Calculated properties

formula	symmetry	functional	remark	total magnetic moment per formula unit [μB]
Co5Ir2	C2/m	r2SCAN	-	11.07
CoAuAgIn2	P3m1	HISS	doubtful: the cell isn't fully relaxed; another spin order may be lower	2.19
Ir2Ga2Ge	P-4c2	r2SCAN	-	0.00
Li8Al	I4/mmm	PBE	-	0.00
LiSn2P2	R-3m	r2SCAN+rVV10	-	0.00
MnCo5Ga4	P4/mmm	r2SCAN	-	4.78
Cs3GeI3Br2	Cmcm	r2SCAN+rVV10	-	0.00
Fe2Bi3SbF16	Cm	r2SCAN	another spin order may be lower	8.00
Mn5NiO8	R-3m	PBEsol	not the ground state; doubtful: the cells may be in different spin or electronic states, so their differences needn't come from the stated change	19.00
elpasolite Rb2KVF6	-	PBE	-	2.0
calcium imide (CaNH)	Pnma	PBE	-	0.00
Ni2RhB	Cmcm	r2SCAN	the magnetic order is undecided	0.6
YCu4Sn	F-43m	r2SCAN	-	0.00
SrAl2H2	P-3m1	r2SCAN	-	0.00
fergusonite-type europium orthotantalate	-	r2SCAN	-	6.0
Ni7O8	Fm-3m	r2SCAN+U+rVV10	-	0.00
USn	R-3m	SOGGA	another spin order may be lower	1.90
copper germanate (CuGeO3)	R-3	r2SCAN	-	0.00
Ta2VO6	P-31m	r2SCAN+U	-	0.00
AgTmS2	R-3m	PBEsol	another spin order may be lower	1.86
HgGe2Bi2	P2_1/m	r2SCAN+rVV10	-	0.00
CaMgRh2O5	P2_1/m	r2SCAN	-	0.00
BaCu6O4	I4122	r2SCAN+U	-	0.00
UMo6S8	R-3	PBEsol	other calculations of this phase find no net moment	2.00